Calculated properties

## TlMnScTe3 (Cmcm)
r2SCAN+rVV10 results
electron effective mass along [001]: 1.3 mₑ
electron effective mass along a: 2.6 mₑ
conduction-band effective mass along b: 2.8 mₑ

## strontium plutonium rhenium nitride (Sr3PuRe2N8) (P-3m1)
DFT-r2SCAN results
electron effective mass in the ab plane: 10 mₑ
electron effective mass along [001]: 7.6 mₑ

## Mg(NH3)2I2 (C2/m)
r2SCAN+rVV10 results
conduction-band effective mass along b: 0.31 mₑ
m_e* at 9° from the ab-plane normal: 0.32 mₑ
electron m* at 9° relative to the a axis: 0.33 mₑ

## C9H6N2O2S (P-1)
r2SCAN+rVV10 results
electron effective mass at 12° from [1−11]: 1.6 mₑ
electron effective mass at 19° from the normal to the ac plane: 3.2 mₑ
electron m* at 22° relative to the a axis: 40 mₑ

## CaMn2Sb2 (P-3m1)
r2SCAN+rVV10 results
electron effective mass in the ab plane: 0.77 mₑ
electron effective mass along [001]: 1.3 mₑ

## Au(O2)Cl (C2/c)
r2SCAN+rVV10 results
out-of-plane (⊥ ab) electron effective mass m*: 0.88 mₑ
conduction-band effective mass along b: 3.0 mₑ
electron effective mass along a: 4.4 mₑ

## Mg4Co5Te3O18 (C2/c)
r2SCAN+U results
conduction-band effective mass along b: 0.40 mₑ
m_e* at 11° from the ab-plane normal: 0.41 mₑ
electron m* at 11° relative to the a axis: 0.44 mₑ

## Rb3Tl3ZnF8 (R-3m)
DFT-r2SCAN results
electron effective mass in the ab plane: 1.4 mₑ
electron effective mass along [001]: 10 mₑ

## Na4EuSi2Se6 (C2)
r2SCAN+rVV10 results
electron m* at 4° relative to the a axis: 0.44 mₑ
conduction-band effective mass along b: 0.49 mₑ
m_e* at 4° from the ab-plane normal: 4.8 mₑ

## lanthanum molybdenum oxide (La2Mo2O7) (Pnnm)
r2SCAN+U results
electron effective mass along [001]: 0.81 mₑ
electron effective mass along a: 1.2 mₑ

## AgCrTeO6 (Cc)
DFT-r2SCAN results
conduction-band effective mass 24° off the bc-plane normal: 1.0 mₑ
electron effective mass at 4° from [10−1]: 2.1 mₑ
conduction-band effective mass along b: 4.5 mₑ

## Au3(AsF6)2F6 (P2_1/c)
r2SCAN+rVV10 results
electron effective mass along [001]: 11 mₑ
conduction-band effective mass along b: 17 mₑ